- KLiMoO4 (I-4): PET-OMAD-S (machine-learned potential) cell volume 263.0 Å³, number of formula units Z 2, volume per atom 18.79 Å³
- In5P4As (Imm2): SevenNet-l3i5 (machine-learned potential) cell volume 540.8 Å³, number of formula units Z 2
- berlinite (AlPO4) (#152): r2SCAN cell volume 233.1 Å³, number of formula units Z 3
- Ti2Co3Al (#123): LDA (remark: doubtful) cell volume 71.37 Å³, number of atoms in the cell 6, volume per atom 11.90 Å³